Calculated properties

Within DFT (r2SCAN), CoV6Ge (Pm-3, No. 200) is found to have a volume of the unit cell (8 atoms) of 102.7 Å³.
Within r2SCAN+D4, Au (Cmcm) is found to have a volume of the unit cell of 140.7 Å³ and a number of atoms in the cell of 8.
Within DFT (PBEsol), Cr2Tl4F2I5Cl (C2/m, No. 12) is found to have a volume of the unit cell (Z = 2) of 797.3 Å³ and a volume per atom of 28.47 Å³.
Within DFT (r2SCAN), ScSi2 (P6/mmm) is found to have a volume of the unit cell of 50.40 Å³ and a number of atoms in the cell of 3.
Ba4Pd4Li3AgZn4 (R3m) was studied in hybrid DFT (HSE06), where its volume of the unit cell (hexagonal axes, Z = 3) equals 1209 Å³ and its volume per atom equals 25.20 Å³.
Ta2NbN3S3 (Pmmn) was studied in DFT (r2SCAN), where its volume of the unit cell (Z = 2) equals 324.2 Å³ and its volume per atom equals 18.01 Å³.
Within r2SCAN+D3(BJ), GaSbOS2 (P4/nmm, No. 129) is found to have a volume of the unit cell (Z = 2) of 183.7 Å³.
Ba2RuPdZn (Imm2) was studied in DFT (PBEsol), where its volume of the unit cell (10 atoms) equals 240.0 Å³.
Within DFT (PBEsol), SnNaClBr2 (P4/mmm, No. 123) is found to have a volume of the unit cell (5 atoms) of 179.3 Å³.
NbTaMo2C4 (Pmm2, No. 25) was studied in vdW-DF3-opt1, where its volume of the unit cell equals 85.37 Å³ and its number of formula units Z equals 1.
Within DFT (r2SCAN), NiPrC2 (Amm2, No. 38) is found to have a volume of the unit cell of 108.2 Å³ and a number of atoms in the cell of 8.
Within r2SCAN+rVV10, CsPbBSe3 (P63/mmc) is found to have a volume of the unit cell of 373.2 Å³ and a number of atoms in the cell of 12.
Within PBE0, Cs2Rb3NaTa2O8 (R3) is found to have a volume of the unit cell (hexagonal axes) of 3420 Å³ and a number of atoms in the cell of 144.
SiC (Imm2, No. 44) was studied in PET-MAD-S 1.6 (machine-learned potential), where its volume of the unit cell equals 128.7 Å³ and its number of formula units Z equals 6.
Within DFT (PBE), VNbN2 (P3m1) is found to have a volume of the unit cell of 47.87 Å³ and a number of atoms in the cell of 4.
Within TPSS, NaSbF6 (Fm-3m, No. 225) is found to have a volume of the unit cell (32 atoms) of 604.6 Å³.
In6HgAg (P-6m2, No. 187) was studied in DFT (PBE), where its volume of the unit cell equals 204.2 Å³ and its number of formula units Z equals 1.
antiperovskite SnCa3O was studied in AM05, where its volume of the unit cell equals 110.2 Å³ and its number of formula units Z equals 1.
Sc2FeRu3 (R-3m) was studied in DFT (r2SCAN), where its volume of the unit cell (hexagonal axes, Z = 3) equals 284.2 Å³.
Within DFT (PBEsol), ZnCoSe2 (Cm, No. 8) is found to have a volume of the unit cell of 165.6 Å³ and a number of atoms in the cell of 8.
Within PET-MAD-S 1.6 (machine-learned potential), Ga5P2As3 (R3m, No. 160) is found to have a volume of the unit cell (hexagonal axes) of 652.4 Å³ and a number of atoms in the cell of 30.
Within TPSS, Nb (Fd-3m, No. 227) is found to have a volume of the unit cell of 447.1 Å³ and a number of atoms in the cell of 24.
Within WC, LuSeH (P-6m2) is found to have a volume of the unit cell (Z = 1) of 44.92 Å³.
Within DFT (r2SCAN), Ga2BaSiS6 (P1, No. 1) is found to have a volume of the unit cell (10 atoms) of 232.5 Å³.
Within DFT (r2SCAN), Al4InP2Sb3 (Cm, No. 8) is found to have a volume of the unit cell of 527.5 Å³ and a number of atoms in the cell of 20.
Within DFT (PBEsol), LaIrSi3 (I4mm) is found to have a volume of the unit cell of 177.8 Å³, a number of formula units Z of 2 and a volume per atom of 17.78 Å³.
W2S5O (I4/mmm, No. 139) was studied in DFT (PBEsol), where its volume of the unit cell equals 362.5 Å³, its number of formula units Z equals 2 and its volume per atom equals 22.66 Å³.
Au2AsPS8 (C2, No. 5) was studied in vdW-DF2, where its volume of the unit cell equals 621.3 Å³, its number of formula units Z equals 2 and its volume per atom equals 25.89 Å³.
TiZrN2 (C2/m, No. 12) was studied in r2SCAN+D3(BJ), where its volume of the unit cell equals 86.39 Å³, its number of formula units Z equals 2 and its volume per atom equals 10.80 Å³.
TlHf2C MAX phase was studied in DFT (r2SCAN), where its volume of the unit cell (8 atoms) equals 142.0 Å³.
orthorhombic Ta3N5 was studied in optB86b-vdW, where its volume of the unit cell equals 411.2 Å³ and its number of formula units Z equals 4.
Within DFT (r2SCAN), WGa2SbO8 (Cmmm) (remark: doubtful: the cells may be in different spin or electronic states, so their differences needn't come from the stated change) is found to have a volume of the unit cell (24 atoms) of 260.0 Å³.